Calculated properties

r2SCAN gives Cd2SiGeO6 [R3] an enthalpy of formation of -1.94 eV per atom.